Computed values

r2SCAN+rVV10 run on Si70C13N5H12 glass (2.350 g/cc) (remark: a learned potential made the glass; this method failed its lab check; its conductivities tend to be low) finished: κAF(100 K) = 0.377 W m-1 K-1, κAF(150 K) = 0.518 W m-1 K-1, κAF(200 K) = 0.604 W m-1 K-1, κAF(250 K) = 0.657 W m-1 K-1, κAF(400 K) = 0.731 W m-1 K-1, κAF(500 K) = 0.752 W m-1 K-1
r2SCAN+rVV10 run on 71Nb2O5-29Bi2O3 glass (mol%) (remark: a learned potential made the glass; this method failed its lab check; its conductivities tend to be low) finished: κAF(100 K) = 0.332 W m-1 K-1, κAF(150 K) = 0.450 W m-1 K-1, κAF(200 K) = 0.534 W m-1 K-1, κAF(250 K) = 0.596 W m-1 K-1, κAF(400 K) = 0.700 W m-1 K-1, κAF(500 K) = 0.733 W m-1 K-1
r2SCAN+rVV10 run on amorphous Zn78Ga12W10 oxide (remark: a learned potential made the glass; this method failed its lab check; its conductivities tend to be low) finished: κAF(100 K) = 0.437 W m-1 K-1, κAF(150 K) = 0.555 W m-1 K-1, κAF(200 K) = 0.632 W m-1 K-1, κAF(250 K) = 0.685 W m-1 K-1, κAF(400 K) = 0.765 W m-1 K-1, κAF(500 K) = 0.790 W m-1 K-1
r2SCAN+rVV10 run on Ge22Se55Te23 glass (remark: a learned potential made the glass; this method failed its lab check; its conductivities tend to be low) finished: κAF(100 K) = 0.119 W m-1 K-1, κAF(150 K) = 0.125 W m-1 K-1, κAF(200 K) = 0.127 W m-1 K-1, κAF(250 K) = 0.129 W m-1 K-1, κAF(400 K) = 0.130 W m-1 K-1, κAF(500 K) = 0.131 W m-1 K-1
r2SCAN+rVV10 run on Ge25Sb15Se60 glass (remark: a learned potential made the glass; this method failed its lab check; its conductivities tend to be low) finished: κAF(100 K) = 0.142 W m-1 K-1, κAF(150 K) = 0.151 W m-1 K-1, κAF(200 K) = 0.155 W m-1 K-1, κAF(250 K) = 0.157 W m-1 K-1, κAF(400 K) = 0.160 W m-1 K-1, κAF(500 K) = 0.160 W m-1 K-1
r2SCAN+rVV10 run on As43S40Se17 glass (remark: a learned potential made the glass; this method failed its lab check; its conductivities tend to be low) finished: κAF(100 K) = 0.143 W m-1 K-1, κAF(150 K) = 0.154 W m-1 K-1, κAF(200 K) = 0.160 W m-1 K-1, κAF(250 K) = 0.163 W m-1 K-1, κAF(400 K) = 0.167 W m-1 K-1, κAF(500 K) = 0.168 W m-1 K-1
r2SCAN+rVV10 run on 80.2HfO2-19.8Al2O3 glass (mol%) (remark: a learned potential made the glass; this method failed its lab check; its conductivities tend to be low) finished: κAF(100 K) = 0.381 W m-1 K-1, κAF(150 K) = 0.545 W m-1 K-1, κAF(200 K) = 0.677 W m-1 K-1, κAF(250 K) = 0.776 W m-1 K-1, κAF(400 K) = 0.942 W m-1 K-1, κAF(500 K) = 0.996 W m-1 K-1
r2SCAN+rVV10 run on 45.1TiO2-22La2O3-32.9HfO2 glass (mol%) (remark: a learned potential made the glass; this method failed its lab check; its conductivities tend to be low) finished: κAF(600 K) = 0.922 W m-1 K-1
r2SCAN+rVV10 run on Sb51Ge17Se26Te6 glass (remark: a learned potential made the glass; this method failed its lab check; its conductivities tend to be low) finished: κAF(100 K) = 0.159 W m-1 K-1, κAF(150 K) = 0.166 W m-1 K-1, κAF(200 K) = 0.169 W m-1 K-1, κAF(250 K) = 0.170 W m-1 K-1, κAF(400 K) = 0.172 W m-1 K-1, κAF(500 K) = 0.172 W m-1 K-1
r2SCAN+rVV10 run on Sb39Ge28Se33 glass (remark: a learned potential made the glass; this method failed its lab check; its conductivities tend to be low) finished: κAF(600 K) = 0.178 W m-1 K-1
r2SCAN+rVV10 run on In16As7Se77 glass (remark: a learned potential made the glass; this method failed its lab check; its conductivities tend to be low) finished: κAF(600 K) = 0.154 W m-1 K-1
r2SCAN+rVV10 run on amorphous Ti63La37 oxide (remark: a learned potential made the glass; this method failed its lab check; its conductivities tend to be low) finished: κAF(100 K) = 0.409 W m-1 K-1, κAF(150 K) = 0.576 W m-1 K-1, κAF(200 K) = 0.699 W m-1 K-1, κAF(250 K) = 0.787 W m-1 K-1, κAF(400 K) = 0.930 W m-1 K-1, κAF(500 K) = 0.975 W m-1 K-1